Q: What does CAM-B3LYP give for MgZrIrTl (F4̄3m)?
A: The cell volume V (16 atoms) is 289.9 Å³.

Q: What does r2SCAN+rVV10 give for InMo₃Te₃ (P6₃/m)?
A: The cell volume is 356.3 Å³, the number of formula units Z is 2 and the volume per atom is 25.45 Å³.

Q: What does vdW-DF2 give for paraelectric antimony sulfoiodide?
A: The conventional cell volume is 421.3 Å³ and the number of atoms in the cell is 12.

Task: estimate the DFT-LDA result for cooperite (platinum(II) sulfide).
Answer: unit cell volume 71.63 Å³ and number of formula units Z 2

Task: estimate the r2SCAN+SOC result for GeSiC (Cm).
Answer: cell volume V (Z = 4) 170.4 Å³

Task: estimate the BLYP result for La₃CuO₂S₃ (Pnma).
Answer: cell volume (Z = 4) 742.0 Å³ and volume per atom 20.61 Å³

Task: estimate the DFT-LDA result for V₅Pt (Cmmm).
Answer: volume of the conventional unit cell 154.6 Å³ and number of formula units Z 2

Q: What does DFT (PBEsol) give for CuZn₅O₆ (P3m1)?
A: The unit cell volume (12 atoms) is 141.0 Å³.